Simulation summary

CsIn4Cl5 (space group #12); r2SCAN+rVV10; unit cell volume (20 atoms): 665.8 Å³
HfPtSn (space group #216); LDA; unit cell volume (Z = 4): 245.5 Å³
C9H9NO3 (space group #2); r2SCAN+rVV10; unit cell volume (44 atoms): 403.5 Å³; volume per atom: 9.170 Å³
Hg4TeS3 (space group #215); PET-OMat-S+D3(BJ) (machine-learned potential); unit cell volume (8 atoms): 225.2 Å³; volume per atom: 28.15 Å³
BiSc4Se3 (space group #129); rev-vdW-DF2; unit cell volume: 349.3 Å³; number of formula units Z: 2
magnesium metastannate (space group #14); r2SCAN; unit cell volume (Z = 4): 218.4 Å³
TiNbC2 (space group #166); r2SCAN; unit cell volume (hexagonal axes, 12 atoms): 128.5 Å³
TiW5Si4 (space group #123); BEEF-vdW; unit cell volume (10 atoms): 147.0 Å³